Q: What does N12 give for ZnCd$_2$STe$_2$ (space group P3m1)?
A: The lowest optical phonon frequency at Γ (imaginary shown as negative) is 25.09 cm-1.

Task: estimate the PBEsol result for Ta$_5$Ga$_3$ (space group I4/mcm) (under biaxial strain of +1.6% in the (110) plane).
Answer: mean density of states in a window of roughly ±0.4 eV centred on E$_F$ 0.617 states/eV per atom, strain energy 9.566 meV atom⁻¹ and direction-averaged in-plane stress σ$_{ip}$ (positive for tension) 5.736 GPa